Crystal & Symmetry & Method & Unit-cell volume [Å³] & Number of atoms in the cell \\
\hline
K$_{3}$Sr$_{2}$PuO$_{6}$ & C2/m & r²SCAN+U & 419.5 & 24 \\